DFT results

r²SCAN run on tetragonal CaCu2GaAl (#129) finished: ħω_p = 5.93 eV, square root of the mean-square Fermi velocity = 7.48 ×10⁵ m/s, bulk resistivity × electron mean free path = 11.1 ×10⁻¹⁶ Ω m², ω_p,min = 4.86 eV, Drude plasma energy (maximum over directions) = 6.39 eV, ρ_0λ along the best axis = 9.25 ×10⁻¹⁶ Ω m²
GGA-PBEsol run on trigonal YTaN2 (#156), P3m1 order with 25% unlike pairs finished: calculated energy band gap = 0.00 eV
GGA-PBEsol run on tetragonal Li5PO (#123) (remark: doubtful) finished: static dielectric constant κ = 24.0
PBEsol+DMFT run on tetragonal VPt (#123) finished: maximum long-time d-shell magnetic moment in the paramagnetic phase = 0.350 μ_B, largest instantaneous d-shell moment m_inst = 1.944 μ_B, quasiparticle mass renormalization = 1.397
vdW-DF2 run on orthorhombic MgZn4S3Se2 (#44) finished: hole effective mass m_h* harmonically averaged over directions = 0.362 mₑ
MACE-MPA-0 (machine-learned potential) run on cubic Zn2Sc6O (#225), on the lattice of Mg2Sc6O finished: lowest Γ-point phonon frequency excluding acoustic modes (imaginary reported as negative) = -70.56 cm-1
r2SCAN shifted to the HSE06 gap run on monoclinic K2UO2F4 (#12) finished: n(0) = 1.58, electronic dielectric constant = 2.49, refractive index n (λ = 589 nm) = 1.59, Δn (long-wavelength limit) = 0.175, birefringence Δn at 589 nm = 0.180, Abbe number V_d = 60
r²SCAN run on trigonal Rb3LiZn2F9 (#164) finished: principal EFG component V_zz at the Li site = -0.03 ×10²¹ V/m², principal EFG component V_zz at the Zn site = 0.71 ×10²¹ V/m², EFG asymmetry parameter η at the Zn site = 0.00, absolute value of the nuclear quadrupole coupling constant of zinc = 2.09 MHz, highest NQR transition frequency for Zn = 0.626 MHz